First-principles data

double perovskite Sr2YSbO6 by DFT (r2SCAN) => cell volume V (20 atoms) 281.2 Å³
Al1 Ti3 Zn2 (Cmmm) by hybrid DFT (HSE06) => cell volume V (12 atoms) 187.5 Å³
chromium vanadate (Imma) by r²SCAN+U => cell volume V 242.9 Å³, number of formula units Z 4, volume per atom 10.12 Å³
Se3 Te1 Zr2 (P3m1) by PBE+D3(BJ) => cell volume V 152.5 Å³, number of formula units Z 1
Ba1 Bi1 I1 O2 (Cmcm) by vdW-DF3-opt2 => cell volume V (Z = 4) 497.6 Å³
Ge1 O8 Si1 Sn2 (Cmm2) by MACE-MPA-0 (machine-learned potential) => cell volume V 254.9 Å³, number of atoms in the cell 24, volume per atom 10.62 Å³
Cu1 Hf1 (Pmma) by PET-OMAD-S (machine-learned potential) (remark: doubtful) => cell volume V (Z = 2) 65.40 Å³
Cs3Sb (Pm-3m) by r²SCAN+rVV10 => cell volume V (4 atoms) 434.2 Å³
Al1 Ga1 P2 (R3m) by GFN1-xTB (tight binding) => cell volume V (hexagonal axes) 276.2 Å³, number of formula units Z 3
Sb2SeTe2 (P2/m) by r²SCAN+D3(BJ) => cell volume V (10 atoms) 309.3 Å³
Al2 Ir1 Nb1 (P4/mmm) by DFT (PBE) => cell volume V (4 atoms) 61.78 Å³, volume per atom 15.45 Å³
Pb2ZnWO6 (Fm-3m) by DFT (r2SCAN) => cell volume V (Z = 4) 513.9 Å³
γ′-trinickel aluminide (Pm-3m) by SevenNet-l3i5 (machine-learned potential) => cell volume V 45.00 Å³, number of atoms in the cell 4
Ge1 Hf6 V2 (P-62m) by DFT (r2SCAN) => cell volume V 179.8 Å³, number of atoms in the cell 9, volume per atom 19.98 Å³
Br6 Pb1 Zr1 (P312) by SevenNet-l3i5+D3(BJ) (machine-learned potential) => cell volume V 275.0 Å³, number of formula units Z 1, volume per atom 34.38 Å³
Ag1 Cl2 Na1 (R-3m) by DFT (PBE) => cell volume V (hexagonal axes) 271.9 Å³, number of atoms in the cell 12, volume per atom 22.66 Å³
Ni3S2 (R32) by revTPSS => cell volume V (hexagonal axes, 15 atoms) 193.7 Å³
Ge1 Si7 (Pmm2) by DFT (r2SCAN) => cell volume V 163.2 Å³, number of atoms in the cell 8
I4 Mg1 N2 Zr2 (C2/m) by r²SCAN+rVV10 => cell volume V 474.5 Å³, number of formula units Z 2
Ag1 Al1 (I4_1/amd) by DFT (r2SCAN) => cell volume V (Z = 4) 131.9 Å³
As1 Li2 Na1 (Fm-3m) by mBEEF => cell volume V 255.2 Å³, number of formula units Z 4, volume per atom 15.95 Å³
Ag1 Cu7 (Fm-3m) by hybrid DFT (HSE06) => cell volume V 408.5 Å³, number of atoms in the cell 32
C2 La6 Sb1 Sn1 (Fm-3m) by MACE-MPA-0 (machine-learned potential) => cell volume V 1094 Å³, number of formula units Z 4
titanium (P6/mmm) by MEAM (force field) => cell volume V 52.39 Å³, number of atoms in the cell 3, volume per atom 17.46 Å³
BaCu2Si (P63/mmc) by r²SCAN+SOC => cell volume V (8 atoms) 169.8 Å³
EuH2 (Pnma) by DFT (PBE) => cell volume V (12 atoms) 159.1 Å³, volume per atom 13.26 Å³
Li4CdGe2TeSe6 (Cc) by DFT (r2SCAN) => cell volume V 1416 Å³, number of atoms in the cell 56
Ag1 Au1 Ta4 (P1) by DFT (r2SCAN) => cell volume V 106.9 Å³, number of atoms in the cell 6
Ge3 La1 Ru1 (I4mm) by DFT (PBE) => cell volume V (10 atoms) 202.7 Å³
Au1 Ba1 Cd1 Mg2 (I4mm) by hybrid DFT (HSE06) => cell volume V (10 atoms) 277.8 Å³
Ir1 Mo1 Ti2 (Fm-3m) by DFT (PBEsol) => cell volume V (Z = 4) 235.3 Å³
O6 Pb1 Ti2 (P-31m) by B3LYP => cell volume V 104.6 Å³, number of atoms in the cell 9